Crystal	Space group	Method	Unit-cell volume (Z = 1) [Å³]	Volume per atom [Å³]
AlRuSc2	#123	DFT (r2SCAN)	71.60	17.90